Calculated properties

DFT (r2SCAN) gives La<sub>2</sub>ZnPtO<sub>6</sub> (space group R-3) a C<sub>V</sub>,m at 50 K of 47 J/(mol K), a C<sub>V</sub>,m at 100 K of 104 J/(mol K), a C<sub>V</sub>,m at 200 K of 171 J/(mol K), a C<sub>V</sub>,m at 298 K of 204 J/(mol K), a C<sub>V</sub>,m at 600 K of 236 J/(mol K) and a C<sub>V</sub>,m at 1000 K of 244 J/(mol K).

PBEsol+DMFT predicts that a (001)-oriented film of Ti<sub>2</sub>Co<sub>7</sub> (about 12 Å thick, with Ni for the outermost Co) has a Sommerfeld parameter γ of 65.682 mJ/(mol K²).

DFT (r2SCAN) gives alpha-BIBO (BiB3O6) (space group C2) a C<sub>V</sub>,m at 50 K of 27 J/(mol K), a C<sub>V</sub>,m at 100 K of 59 J/(mol K), a C<sub>V</sub>,m at 200 K of 105 J/(mol K), a C<sub>V</sub>,m at 298 K of 141 J/(mol K), a C<sub>V</sub>,m at 600 K of 202 J/(mol K) and a C<sub>V</sub>,m at 1000 K of 229 J/(mol K). In the lab, it shows a heat capacity of 169 J/(mol K) (323 K).

PBEsol+DMFT predicts that Ni<sub>3</sub>N (trinickel nitride) (space group P6<sub>3</sub>22) (+1% biaxial strain in the (10-10) plane) has a Sommerfeld parameter γ of 8.276 mJ/(mol K²).

DFT (r2SCAN) gives Y2ScSe3 (space group Immm) an energy above hull (E<sub>hull</sub>) of 26 meV atom⁻¹, an E<sub>coh</sub> of 5.23 eV/atom, a density of states at the Fermi level of 0.53 per eV per atom, a band value of the electronic specific heat coefficient of 7.50 mJ/(mol K²) and a mass per unit volume of 5.59 g/cm3.

DFT (r2SCAN) predicts that Hf<sub>2</sub>TiNi<sub>2</sub>Pd<sub>2</sub>As<sub>4</sub> (space group Pm) has an energy above hull (E<sub>hull</sub>) of 45 meV atom⁻¹, an E<sub>coh</sub> of 4.98 eV/atom, a density of states at the Fermi level of 0.13 per eV per atom, a band value of the electronic specific heat coefficient of 3.4 mJ/(mol K²), a mass per unit volume of 9.48 g/cm3 and an E<sub>form</sub> (SOC) of -0.764 eV/atom.

DFT (r2SCAN) gives TaNb<sub>6</sub> (space group I4/mmm) an energy above hull (E<sub>hull</sub>) of 2 meV atom⁻¹, an E<sub>coh</sub> of 6.65 eV/atom, a density of states at the Fermi level of 1.35 per eV per atom, a band value of the electronic specific heat coefficient of 22.33 mJ/(mol K²), a mass per unit volume of 9.72 g/cm3 and an E<sub>form</sub> (SOC) of -0.001 eV/atom.

DFT (r2SCAN) gives Cu4Al with Ag on 6 of 16 Cu sites and Bi on 1 of 4 Al sites (remark: it fails the test of stability) a relative volume of formation of -3.23 %, an enthalpy of formation of 0.00151 eV/atom and a formation energy relative to competing phases of 0.12 eV/atom.

DFT (r2SCAN) gives Y<sub>2</sub>In<sub>3</sub>Ge (space group Pmm2) an energy above hull (E<sub>hull</sub>) of 195 meV atom⁻¹, an E<sub>coh</sub> of 3.70 eV/atom, a density of states at the Fermi level of 0.41 per eV per atom, a band value of the electronic specific heat coefficient of 5.76 mJ/(mol K²) and a mass per unit volume of 6.67 g/cm3.

DFT (r2SCAN) predicts that La<sub>4</sub>CoAg (space group C2/c) has an energy above hull (E<sub>hull</sub>) of 54 meV atom⁻¹, an E<sub>coh</sub> of 3.96 eV/atom, a density of states at the Fermi level of 0.91 per eV per atom, a band value of the electronic specific heat coefficient of 12.84 mJ/(mol K²) and a mass per unit volume of 6.73 g/cm3.

PBEsol+DMFT gives TiPtGe (space group P4/nmm) a Sommerfeld parameter γ of 1.689 mJ/(mol K²).

DFT (r2SCAN) gives Pd<sub>6</sub>PtGa (space group P4/mmm) an energy above hull (E<sub>hull</sub>) of 28 meV atom⁻¹, an E<sub>coh</sub> of 4.39 eV/atom, a density of states at the Fermi level of 1.01 per eV per atom, a band value of the electronic specific heat coefficient of 18.96 mJ/(mol K²), a mass per unit volume of 12.67 g/cm3 and an E<sub>form</sub> (SOC) of -0.246 eV/atom.

DFT (r2SCAN) predicts that La6MgAg (space group I4/mmm) has an energy above hull (E<sub>hull</sub>) of 18 meV atom⁻¹, an E<sub>coh</sub> of 3.61 eV/atom, a density of states at the Fermi level of 0.93 per eV per atom, a band value of the electronic specific heat coefficient of 17.52 mJ/(mol K²) and a mass per unit volume of 5.86 g/cm3.

r²SCAN+rVV10 gives CaEuPBr (space group R3m) an energy above hull (E<sub>hull</sub>) of 8 meV atom⁻¹, an E<sub>coh</sub> of 4.22 eV/atom, a density of states at the Fermi level of 0.20 per eV per atom, a band value of the electronic specific heat coefficient of 1.88 mJ/(mol K²) and a mass per unit volume of 4.55 g/cm3.

DFT (r2SCAN) gives LaCuAl<sub>3</sub> (space group I4mm) a C<sub>V</sub>,m at 50 K of 26.5 J/(mol K), a C<sub>V</sub>,m at 100 K of 67.0 J/(mol K), a C<sub>V</sub>,m at 200 K of 103.0 J/(mol K), a C<sub>V</sub>,m at 298 K of 114.0 J/(mol K), a C<sub>V</sub>,m at 600 K of 122.0 J/(mol K) and a C<sub>V</sub>,m at 1000 K of 123.5 J/(mol K).

PBEsol+DMFT gives marcasite-type ruthenium dinitride (RuN2) a Sommerfeld parameter γ of 3.396 mJ/(mol K²).